Simulation summary

DFT (r2SCAN) run on tetragonal As2 Ca1 Fe1 Pd1 (#119) finished: cell volume (Z = 2) = 185.4 Å³
r2SCAN+SOC run on cubic perovskite BaSnO3 finished: cell volume (Z = 1) = 70.50 Å³, volume per atom = 14.10 Å³
DFT (LDA) run on orthorhombic Pb1 Rh2 Si1 Y2 (#74) finished: cell volume (Z = 4) = 480.8 Å³, volume per atom = 20.03 Å³
Stillinger-Weber (force field) run on sphalerite (ZnS) finished: cell volume (8 atoms) = 158.0 Å³, volume per atom = 19.75 Å³
rev-vdW-DF2 run on AlAsSe (P21/m) finished: cell volume (Z = 2) = 158.7 Å³, volume per atom = 26.45 Å³
hybrid DFT (HSE06) run on monoclinic Ba2 Mo1 O6 Pb1 (#12) finished: cell volume (Z = 2) = 319.3 Å³
DFT (r2SCAN) run on rhombohedral In1 Pd3 Se2 Sn1 (#166) finished: cell volume (hexagonal axes, Z = 3) = 419.8 Å³, volume per atom = 19.99 Å³
PET-OMat-S (machine-learned potential) run on CeCu2Ge2 (I4/mmm) finished: cell volume = 176.1 Å³, number of formula units Z = 2
hybrid DFT (HSE06) run on hexagonal N1 Zr1 (#194) finished: cell volume (Z = 4) = 95.12 Å³
DFT (r2SCAN) run on hexagonal F2 Pb1 (#194) finished: cell volume (6 atoms) = 89.22 Å³
r2SCAN+rVV10 run on orthorhombic Ge2 Ni1 Y1 Zn1 (#22) finished: cell volume = 331.4 Å³, number of atoms in the cell = 20
DFT (r2SCAN) run on cubic perovskite SrRuO3 finished: cell volume = 61.10 Å³, number of atoms in the cell = 5, volume per atom = 12.22 Å³
DFT (r2SCAN) run on WO3 (P-421m) finished: cell volume = 572.4 Å³, number of atoms in the cell = 40
DFT (LDA) run on gamma-GeTe (Pnma) finished: cell volume (Z = 4) = 204.0 Å³, volume per atom = 25.51 Å³
r2SCANh run on tetragonal Ag5 F8 La1 (#119) finished: cell volume (28 atoms) = 427.6 Å³, volume per atom = 15.27 Å³
PBE+D3(BJ) run on tetragonal O8 Sn5 Zn3 (#99) finished: cell volume (16 atoms) = 271.3 Å³, volume per atom = 16.96 Å³
rev-vdW-DF2 run on cinnabar (HgS) (#154) finished: cell volume = 144.9 Å³, number of formula units Z = 3
r2SCAN+rVV10 run on LaRhSi (P213) finished: cell volume (12 atoms) = 258.6 Å³, volume per atom = 21.55 Å³
hybrid DFT (HSE06) run on monoclinic K3 S1 Se3 Ta1 (#8) finished: cell volume (16 atoms) = 533.8 Å³
DFT (r2SCAN) run on triclinic Ag2 Ba1 F8 Ga1 (#2) finished: cell volume (Z = 1) = 180.1 Å³
revPBE run on hexagonal Lu5 Sn3 (#193) finished: cell volume (16 atoms) = 434.2 Å³
r2SCAN+U run on rhombohedral F6 Na1 Ni1 (#148) finished: cell volume (hexagonal axes) = 293.3 Å³, number of formula units Z = 3, volume per atom = 12.22 Å³
DFT (r2SCAN) run on monoclinic Ga1 Mn6 Nb6 Si4 Zn1 (#12) finished: cell volume (36 atoms) = 511.6 Å³
r2SCAN+rVV10 run on Cu3TaTe4 (Fmm2) finished: cell volume = 826.2 Å³, number of formula units Z = 4, volume per atom = 25.82 Å³
r2SCAN+rVV10 run on cubic K3 Sb1 Te3 (#198) finished: cell volume (Z = 4) = 1094 Å³
DFT (r2SCAN) run on tetragonal Cu2 F8 Gd1 Li1 (#97) finished: cell volume = 286.3 Å³, number of formula units Z = 2, volume per atom = 11.93 Å³
optPBE-vdW run on orthorhombic Ag1 Ga1 Se4 Zn2 (#42) finished: cell volume (32 atoms) = 799.5 Å³, volume per atom = 24.98 Å³
DFT-PBEsol run on orthorhombic Ir3 Ni1 Si8 (#47) finished: cell volume (Z = 1) = 176.1 Å³
MACE-MPA-0 (machine-learned potential) run on cubic Ag3 V1 (#221) finished: cell volume (4 atoms) = 70.68 Å³
HSE06+D3 run on ZrOHBr (R3m) finished: cell volume (hexagonal axes) = 177.6 Å³, number of formula units Z = 3
GAM run on cubic Co1 Cr1 Ta2 (#225) finished: cell volume (16 atoms) = 233.7 Å³
DFT (LDA) run on monoclinic Hf1 Pt1 S4 (#10) finished: cell volume = 113.5 Å³, number of atoms in the cell = 6, volume per atom = 18.92 Å³